| formula | space group | theory | unit cell volume (40 atoms) [Å³] | volume per atom [Å³] |
|---|---|---|---|---|
| orthorhombic CuTiO3 | Imm2, #44 | r2SCAN+U | 405.6 | 10.14 |